Simulation summary

Within GGA-PBEsol, PtCu2Al (P4/mmm) is found to have a density of states within about 0.2 eV of the Fermi level of 0.401 states/eV per atom, a mean Fermi velocity of 6.401 10⁵ m/s, a shear modulus (Hill average) of 65.18 GPa, a Young's modulus (Hill average) of 174.9 GPa, an elastic constant C11 of 241.5 GPa and an elastic constant C12 of 179.4 GPa. Within r2SCAN+SOC, CoCrN2 (R3m) is found to have a magnetic anisotropy constant of -1.00 MJ/m³ and a magnetic anisotropy energy of -0.13 meV per magnetic atom. Within r²SCAN, Sr5C4S (Cm) is found to have a states at the Fermi level per eV per atom of its element (Sr 4d) of 0.53, a states at the Fermi level per eV per atom of its element (C 2p) of 0.26 and a states at the Fermi level per eV per atom of its element (S 3p) of 0.035. Within r²SCAN, tetragonal palladium sulfide is found to have a hole mass (in the ab plane) of 1.9 m_e and a hole mass (along c) of 1.3 m_e. Within r2SCAN+rVV10, RbLiSrI4 (P2_1/m) is found to have a quadrupole coupling size (Li) of 0.025 MHz, a highest NQR line (Li) of 0.013 MHz, a field gradient Vzz (Sr) of 3.81 ×10²¹ V/m², a field gradient's asymmetry (Sr) of 0.75, a quadrupole coupling size (Sr) of 28.1 MHz and a highest NQR line (Sr) of 4.47 MHz. Within r²SCAN, orthorhombic CaNbO3 is found to have a field gradient Vzz (Ca) of -1.89 ×10²¹ V/m², a field gradient's asymmetry (Ca) of 0.35, a quadrupole coupling size (Ca) of 1.87 MHz, a highest NQR line (Ca) of 0.395 MHz, a field gradient Vzz (Nb) of -2.70 ×10²¹ V/m² and a field gradient's asymmetry (Nb) of 0.27. SrCa2WN4 (Pmn2_1) was studied in r²SCAN, where its bulk over shear modulus equals 3.00, its longitudinal sound speed equals 5.02 km/s, its transverse sound speed equals 2.41 km/s, its mean sound speed equals 2.71 km/s, its Debye temperature equals 311 K and its minimum lattice thermal conductivity equals 0.81 W/(m K). Within GGA-PBEsol, a CsSc2ZrTe2(001) slab (P4/mmm) is found to have a work function of 1.92 eV. K2Cu4Am4S9 (C2/m) was studied in r²SCAN, where its field gradient Vzz (K) equals -1.35 ×10²¹ V/m², its field gradient's asymmetry (K) equals 0.04, its quadrupole coupling size (K) equals 1.97 MHz and its highest NQR line (K) equals 0.983 MHz. Within r²SCAN, CaAuGaAl (C2/m) is found to have an elastic constant (C11) of 134 GPa, an elastic constant (C12) of 52.1 GPa, an elastic constant (C13) of 32.0 GPa, an elastic constant (C22) of 150 GPa, an elastic constant (C23) of 67.7 GPa and an elastic constant (C33) of 119 GPa. Within r2SCAN+U, Rb2MnCl2F2 (I4/mmm) is found to have a shear modulus of 14.5 GPa, a Young's modulus of 37.5 GPa, a Poisson ratio of 0.29, a density of 3.54 g/cm³, a hydrostatic bulk modulus of 29.0 GPa and a universal anisotropy index of 2.6. Within r2SCAN with HSE06 band edges, Te substituting for Sb in CuNiSbS3 (P2_12_12_1) (in the growth that favours it most) is found to have a formation energy with Fermi level in mid gap of 0.95 eV.